Q: What does PBEsol give for ZnZr<sub>2</sub>N (R-3m, rhombohedral)?
A: The lowest zone-center optical phonon frequency (negative if imaginary) is 123.5 cm-1.

Task: estimate the r²SCAN+rVV10 result for C15H10ClNO (P-1).
Answer: elastic constant C<sub>45</sub> 2.1 GPa, elastic constant C<sub>46</sub> -0.9 GPa and elastic constant C<sub>56</sub> -0.8 GPa

Task: estimate the r²SCAN result for GaIn<sub>2</sub>Ca<sub>3</sub> (P-3m1, trigonal).
Answer: mean Bader effective charge Q<sub>B</sub> of Ca 1.31 e, mean Bader effective charge Q<sub>B</sub> of In -1.28 e and mean Bader effective charge Q<sub>B</sub> of Ga -1.35 e

Q: What does r²SCAN give for Sc<sub>4</sub>GeAs<sub>2</sub>P (P2/m, monoclinic)?
A: The mean interband ε″ (800–2500 nm) is 21.

Q: What does r²SCAN+U give for FeSrTeO<sub>6</sub> (C2, monoclinic)?
A: The Curie temp. is 14 K, the T<sub>MFA</sub> is 23 K, the Θ<sub>CW</sub> is 23 K, the magnon band width is 5.3 meV, the spin-wave stiffness is 7.7 meV Å² and the exchange stiffness coefficient is 0.10 pJ/m.

Q: What does r²SCAN+rVV10 give for VGa<sub>2</sub>Se<sub>4</sub> (P-3m1, trigonal)?
A: The formation energy per atom is -0.81 eV atom⁻¹.

Task: estimate the r²SCAN + SOC result for C<sub>4</sub>H<sub>9</sub>NOS<sub>2</sub> (P-1, triclinic).
Answer: VB spin splitting 0.00 meV, valence-band spin-splitting coefficient α 0.00 eV Å, conduction-band spin splitting 0.00 meV and conduction-band spin-splitting coefficient α 0.00 eV Å

Task: estimate the HSE06 result for a (001)-oriented surface of NiMgO<sub>3</sub> (Pnma, orthorhombic) (film 9.7 angstroms in thickness).
Answer: computed electronic band gap 1.31 eV

Task: estimate the HSE06 result for SnZnZrMg (Pmmm, orthorhombic).
Answer: average DOS within approximately ±0.2 eV of the Fermi level 0.266 states/eV per atom and Fermi-surface average of v<sub>F</sub> 7.817 10⁵ m/s

Q: What does HSE06 give for NbEuNaKO<sub>5</sub> (P4/nmm, tetragonal)?
A: The thermal-conductivity-weighted median phonon mean free path at room temperature from HSE06 BTE calculations is 25.9 nm and the HSE06-BTE ratio of four-phonon to total scattering for heat-conducting modes at room temperature is 11.6 %.

Task: estimate the r²SCAN+rVV10 shifted to the HSE06 gap result for ZrBa<sub>2</sub>S<sub>4</sub> (Pnma, orthorhombic).
Answer: refractive index for 589 nm light polarised parallel to the a-axis 2.45, n<sub>b</sub>(589 nm) 2.40 and refractive index along the c axis at 589 nm 2.34

Task: estimate the r²SCAN result for wurtz-kesterite SnZnLi<sub>2</sub>Se<sub>4</sub>.
Answer: largest linear electro-optic coefficient 3.46 pm/V, maximum electro-optic figure of merit n³r 44.4 pm/V and maximum electro-optic figure of merit n³r/ε (ε along the field) 5.36 pm/V

Q: What does r²SCAN+rVV10 give for Cs2ZnP2Se6 (No. 2)?
A: The VB1–VB2 splitting is 0.00 eV.

Task: estimate the r²SCAN result for a (001)-oriented surface of Nb<sub>3</sub>LaO<sub>9</sub> (P2<sub>1</sub>/m, monoclinic) (2 O termination above La, from the bulk band edges).
Answer: conduction band minimum below the vacuum level 3.51 eV

Task: estimate the r²SCAN+U result for VHfCrO<sub>6</sub> (P4<sub>2</sub>nm, tetragonal).
Answer: Curie temp. 37 K, T<sub>MFA</sub> 47 K, Θ<sub>CW</sub> 47 K, magnon band width 13 meV, spin-wave stiffness 39 meV Å² and exchange stiffness coefficient 0.49 pJ/m

Q: What does HSE06 give for Sr3La2O5Te (P4/mmm)?
A: The formation energy per atom is -2.76 eV atom⁻¹.

Task: estimate the r²SCAN result for ZnCdCs<sub>4</sub>Ge<sub>2</sub> (C2/m, monoclinic) (+1.5% equibiaxial strain in (001)).
Answer: V/N 40.9 Å3/atom

Q: What does r²SCAN give for CrAgS<sub>2</sub> (R3m, rhombohedral)?
A: The bulk modulus B<sub>0</sub> is 84 GPa.

Q: What does HSE06 give for TiFe<sub>2</sub>Ba<sub>3</sub>O<sub>9</sub> (P-3m1, trigonal)?
A: The computed electronic band gap is 0.00 eV.

Task: estimate the r²SCAN result for Hf2FeIr9 (P4/mmm).
Answer: normalized volume derivative of the magnetic moment, (V/M)(dM/dV) 0.75 and K 302 GPa

Q: What does PBEsol give for CsLaSSe (R3m)?
A: The lowest zone-center optical phonon frequency (negative if imaginary) is 54.24 cm-1, the direction-averaged optical dielectric constant is 5.236, the direction-averaged lattice contribution to the thermal conductivity at room temperature is 2.038 W/(m K), the lattice thermal conductivity perpendicular to the c axis at room temperature is 2.349 W/(m K), the lattice thermal conductivity κ<sub>L</sub> along c at room temperature is 1.414 W/(m K) and the direction-averaged lattice contribution to the thermal conductivity at room temperature with every element isotopically pure is 2.046 W/(m K).

Task: estimate the r²SCAN+U result for CoRuO4 (P21/c).
Answer: per-atom electron population of the occupied Co(3d) states 6.8, occupied Co 3d band centre relative to the VBM -5.09 eV, per-atom electron population of the occupied Ru(4d) states 5.6, occupied Ru 4d band centre relative to the VBM -4.45 eV, per-atom electron population of the occupied O(2p) states 4.9 and occupied O 2p band centre relative to the VBM -3.80 eV

Q: What does r²SCAN give for Sn<sub>3</sub>Co<sub>2</sub> (P6<sub>3</sub>/mmc, hexagonal)?
A: The reflectivity for light of wavelength 450 nm is 55 %, the reflectivity for light of wavelength 550 nm is 53 %, the reflectivity for light of wavelength 633 nm is 56 % and the reflectivity for light of wavelength 650 nm is 57 %.

Q: What does HSE06 give for a N-on-O substitution adjacent to a N-on-O substitution (N<sub>O</sub>–N<sub>O</sub>) in monoclinic HfO<sub>2</sub>?
A: The binding energy of the complex (energy released on pairing) for N<sub>O</sub><sup>2+</sup> + N<sub>O</sub><sup>2+</sup> -> (N<sub>O</sub>-N<sub>O</sub>)<sup>4+</sup> is 3.24 eV, the binding energy of the complex (energy released on pairing) for N<sub>O</sub><sup>1+</sup> + N<sub>O</sub><sup>2+</sup> -> (N<sub>O</sub>-N<sub>O</sub>)<sup>3+</sup> is 3.72 eV, the binding energy of the complex (energy released on pairing) for N<sub>O</sub><sup>0</sup> + N<sub>O</sub><sup>2+</sup> -> (N<sub>O</sub>-N<sub>O</sub>)<sup>2+</sup> is 3.38 eV, the binding energy of the complex (energy released on pairing) for N<sub>O</sub><sup>1-</sup> + N<sub>O</sub><sup>2+</sup> -> (N<sub>O</sub>-N<sub>O</sub>)<sup>1+</sup> is 2.45 eV and the binding energy of the complex (energy released on pairing) for N<sub>O</sub><sup>1-</sup> + N<sub>O</sub><sup>1-</sup> -> (N<sub>O</sub>-N<sub>O</sub>)<sup>2-</sup> is -0.24 eV.